DFT results

r²SCAN run on tetragonal TiMnRhGa (I-4m2, #119) finished: cell volume = 114.3 Å³, number of formula units Z = 2
r²SCAN run on monoclinic tantalum oxide nitride (P21, #4) finished: cell volume (12 atoms) = 130.6 Å³, volume per atom = 10.88 Å³
GGA-PBEsol run on tetragonal MgYGe (I4/mmm, #139) finished: cell volume = 259.8 Å³, number of atoms in the cell = 12
GGA-PBEsol run on hexagonal Sr5Mg (P-6m2, #187) finished: cell volume (6 atoms) = 285.6 Å³
r²SCAN run on B1 barium monoselenide finished: cell volume (Z = 4) = 293.4 Å³
r²SCAN run on tetragonal CaMnFeSi2 (I-4m2, #119) finished: cell volume = 163.8 Å³, number of formula units Z = 2
MACE-MPA-0 (a learned potential that was trained on PBE), at its own relaxed structure and not DFT's run on orthorhombic sodium borofluoride finished: cell volume = 306.2 Å³, number of atoms in the cell = 24
r²SCAN run on hexagonal PrPt5 (P6/mmm, #191) finished: cell volume = 111.2 Å³, number of atoms in the cell = 6
GGA-PBEsol run on monoclinic ZnGa2Se2S2 (C2, #5) finished: cell volume = 305.5 Å³, number of formula units Z = 2
AM05 run on orthorhombic HfTiZr2Se8 (C222, #21) finished: cell volume = 586.5 Å³, number of formula units Z = 2, volume per atom = 24.44 Å³
r²SCAN run on monoclinic In3GaN2SbAs (Cm, #8) finished: cell volume (16 atoms) = 336.6 Å³
r2SCAN+rVV10 run on MgPdBi2 (Cmcm) finished: cell volume (16 atoms) = 385.9 Å³, volume per atom = 24.12 Å³